Simulation summary

BeO (P42/mnm), -1% uniaxial strain along [110]
functional: r²SCAN
strain energy: 0.805 meV per atom
uniaxial normal stress (compression negative): -3.623 GPa

trigonal MoPt2Au2 (P-3m1), +2% strain along the [1-100] axis, no transverse cell relaxation
functional: EAM (force field)
strain energy: 4.236 meV per atom
uniaxial normal stress (compression negative): 4.054 GPa